Calculated properties

Q: What does HSE06 with spin-orbit coupling give for LiGeSe (P-3m1)?
A: The distance between the Fermi level and the nearest Weyl or Dirac point by HSE06 is 0.09 eV, the separation of the Weyl points nearest the Fermi level by HSE06 is 0.00 Å⁻¹, the least gap on a sphere around the nearest Weyl or Dirac point by HSE06 is 0.074 eV and the log10 of the conduction electrons per cm³ at 300 K by HSE06 is 18.6.